First-principles data

formula  space group  functional  result
Na2PbI4  Cmmm  DFT (r2SCAN)  unit-cell volume 547.7 Å³; number of formula units Z 2; volume per atom 39.12 Å³
BaSrTi2O6  I4mm  hybrid DFT (HSE06)  conventional cell volume (20 atoms) 247.4 Å³
Pb2HfTiO6  P4mm  SevenNet-0 (machine-learned potential)  volume of the unit cell (10 atoms) 138.8 Å³
VMo5Sn2  P-4m2  MACE-MPA-0 (machine-learned potential)  volume of the unit cell 131.7 Å³; number of formula units Z 1
Co2HfSi2  I4/mmm  DFT (r2SCAN)  volume of the unit cell (10 atoms) 130.7 Å³; volume per atom 13.07 Å³
ordered AgTe0.5S1.5  Cc  DFT (PBE)  cell volume V (24 atoms) 592.6 Å³
H3PO4  P21/c  B3LYP  conventional cell volume (Z = 4) 372.2 Å³
Ba2FeO3F  P4/nmm  r2SCAN+U  unit cell volume 222.5 Å³; number of formula units Z 2
Mg3ZrAu4  Im-3m  PET-OMat-S (machine-learned potential)  unit cell volume 301.3 Å³; number of atoms in the cell 16
PtZn3  Pmmn  MACE-MPA-0 (machine-learned potential)  conventional cell volume 115.2 Å³; number of atoms in the cell 8
Ag2AuPSe4  I-4  r2SCAN+rVV10  volume of the unit cell (16 atoms) 391.4 Å³
delafossite CuInO2  -  r2SCAN+rVV10  unit cell volume (hexagonal axes, 12 atoms) 162.4 Å³
ordered Zr0.5Ti1.5C  P-3m1  revTPSS  unit-cell volume 169.2 Å³; number of atoms in the cell 12
HfNiGeSi  P4/nmm  DFT (r2SCAN)  cell volume (8 atoms) 122.2 Å³; volume per atom 15.28 Å³
Mg2Pb  Fm-3m  WC  cell volume 324.1 Å³; number of atoms in the cell 12
Mg2BiBr  R-3m  MACE-MPA-0 (machine-learned potential)  volume of the conventional unit cell (hexagonal axes, Z = 3) 334.2 Å³